First-principles data

* MgCdHg$_3$Se$_5$ (space group R3m): PET-OMat-S (machine-learned potential) cell volume V (hexagonal axes, 30 atoms) 894.9 Å³
* Y$_2$Pd$_4$AlGa$_3$ (space group Amm2): DFT-HSE06 cell volume V 368.5 Å³, number of formula units Z 2
* InBr$_3$ (indium tribromide) (space group C2/m): PET-OMat-S+D3(BJ) (machine-learned potential) volume of the conventional unit cell 503.9 Å³, number of atoms in the cell 16
* Rb$_2$K$_2$AuICl$_2$ (space group P2/m): DFT-PBEsol unit-cell volume (Z = 1) 300.0 Å³
* PbTaNO$_2$ (space group P4/mmm): SCAN unit cell volume 66.22 Å³, number of atoms in the cell 5
* KSrWNbO$_6$ (space group F-43m): DFT-PBE unit cell volume 518.1 Å³, number of atoms in the cell 40
* Zr$_6$Sn$_2$Si (space group P-62m): DFT-r2SCAN unit cell volume 197.3 Å³, number of formula units Z 1
* MgMnP$_2$O$_7$ (space group C2): DFT-r2SCAN cell volume (22 atoms) 241.8 Å³
* Na$_2$Li$_3$SbO$_5$ (space group Cm): N12 volume of the conventional unit cell 242.6 Å³, number of formula units Z 2
* La2Ni4CoSi3 (space group P-4m2): DFT-PBEsol cell volume 155.6 Å³, number of formula units Z 1, volume per atom 15.56 Å³
* AlH3 (space group Fd-3m): PET-OMAD-S (machine-learned potential) unit cell volume 741.0 Å³, number of formula units Z 16, volume per atom 11.58 Å³
* Fe$_3$CoPd$_2$Ni$_6$ (space group P4mm): PET-OMat-S (machine-learned potential) unit cell volume (12 atoms) 142.5 Å³, volume per atom 11.88 Å³